{"formula": "SnGe8Pb3", "sg": "Pmm2", "xc": "r²SCAN", "cell volume V [Å³]": 338.6, "number of formula units Z": 1, "volume per atom [Å³]": 28.22}
{"formula": "MnSbO4", "sg": "I4_1md, #109", "xc": "r²SCAN", "cell volume V [Å³]": 264.0, "number of formula units Z": 4, "volume per atom [Å³]": 11.00}
{"formula": "Ca4OI6", "sg": "P63mc", "xc": "r²SCAN", "cell volume V [Å³]": 704.0, "number of atoms in the cell": 22}
{"formula": "La3GdO6", "sg": "P-3m1, #164", "xc": "r²SCAN", "cell volume V (20 atoms) [Å³]": 318.0}
{"formula": "Ba2TiO4", "sg": "I4/mmm", "xc": "r2SCAN+rVV10", "cell volume V (Z = 2) [Å³]": 211.7}
{"formula": "K2GeO3", "sg": "C2/c", "xc": "MACE-MPA-0 (machine-learned potential)", "cell volume V (24 atoms) [Å³]": 481.7, "volume per atom [Å³]": 20.07}
{"formula": "ZrTiN2", "sg": "C2/m, #12", "xc": "GGA-PBE", "cell volume V (16 atoms) [Å³]": 175.5}
{"formula": "Nb2Ti2Se5Te3", "sg": "Pm, #6", "xc": "PBE+D3(BJ)", "cell volume V (12 atoms) [Å³]": 273.8}